First-principles data

Task: estimate the r2SCAN result for Mg2Zr5Ta2N10 in R-3m.
Answer: volume of the unit cell (hexagonal axes) 678.9 Å³, number of atoms in the cell 57 and volume per atom 11.91 Å³

Task: estimate the vdW-DF2 result for D022 TaPd3.
Answer: unit-cell volume 134.9 Å³ and number of atoms in the cell 8

Q: What does r2SCAN+rVV10 give for silver selenogallate (AgGaSe2) in P-4m2?
A: The volume of the unit cell is 97.72 Å³ and the number of formula units Z is 1.

Task: estimate the r2SCAN+rVV10 result for Ba2PbO3 in P321.
Answer: cell volume V (12 atoms) 244.2 Å³

Task: estimate the r2SCAN result for CsRbGeCl4 in I4mm.
Answer: volume of the conventional unit cell (14 atoms) 461.4 Å³ and volume per atom 32.96 Å³

Q: What does r2SCANh give for anatase titanium(IV) oxide in I4_1/amd?
A: The volume of the unit cell is 135.6 Å³, the number of formula units Z is 4 and the volume per atom is 11.30 Å³.

Q: What does vdW-DF-cx give for In3Ga3As4Sb2 in P3m1?
A: The volume of the conventional unit cell (Z = 1) is 341.4 Å³.

Task: estimate the r2SCAN+D3(BJ) result for cyclooctasulfur oxide (S8O) in Pca2_1.
Answer: unit cell volume (Z = 4) 832.9 Å³ and volume per atom 23.14 Å³

Q: What does r2SCAN+U give for WMoO2(OH)2 in P-1?
A: The cell volume V is 169.1 Å³ and the number of formula units Z is 2.

Q: What does r2SCAN give for K3CuO3 in P6_3/m?
A: The unit cell volume is 276.6 Å³ and the number of formula units Z is 2.

Task: estimate the PBE0 result for caesium hexafluorobismuthate (CsBiF6) in R-3.
Answer: cell volume (hexagonal axes, Z = 3) 492.7 Å³

Task: estimate the r2SCAN result for CeZn5 in P6/mmm.
Answer: unit cell volume 104.6 Å³ and number of atoms in the cell 6

Q: What does r2SCAN give for NaCl-type aluminium arsenide?
A: The unit cell volume (Z = 4) is 145.5 Å³.

Q: What does r2SCAN give for Sc6Co2Ni in Immm?
A: The unit cell volume is 668.9 Å³ and the number of atoms in the cell is 36.

Q: What does r2SCAN give for Mg4ScPS4 in I4/m?
A: The unit cell volume (20 atoms) is 361.8 Å³ and the volume per atom is 18.09 Å³.

Task: estimate the MACE-MPA-0 (machine-learned potential) result for TaAg8 in I4/mmm.
Answer: volume of the conventional unit cell 326.5 Å³, number of atoms in the cell 18 and volume per atom 18.14 Å³

Task: estimate the MACE-MPA-0 (machine-learned potential) result for Ni4Cu2Ag in Amm2.
Answer: unit cell volume 342.6 Å³ and number of atoms in the cell 28

Task: estimate the PET-OMat-S (machine-learned potential) result for zinc thioindate (ZnIn2S4) in Fmm2.
Answer: conventional cell volume 701.4 Å³, number of atoms in the cell 28 and volume per atom 25.05 Å³

Q: What does MACE-MPA-0 (machine-learned potential) give for Fe2GaB2 in Cmmm?
A: The cell volume is 89.82 Å³ and the number of formula units Z is 2.

Q: What does PBEsol give for Ti6IrGa in Pm-3?
A: The conventional cell volume (8 atoms) is 123.4 Å³ and the volume per atom is 15.42 Å³.

Task: estimate the PBEsol result for gallium(III) antimonide (GaSb).
Answer: unit cell volume (8 atoms) 227.9 Å³

Task: estimate the revTPSS result for YAuAs2 in P4/nmm.
Answer: cell volume V (Z = 2) 159.2 Å³

Task: estimate the rVV10 result for manganous bromide (MnBr2) in C2/m.
Answer: cell volume V (6 atoms) 160.9 Å³

Task: estimate the rVV10 result for TiTaMo2 in F-43m.
Answer: conventional cell volume (Z = 4) 267.8 Å³ and volume per atom 16.74 Å³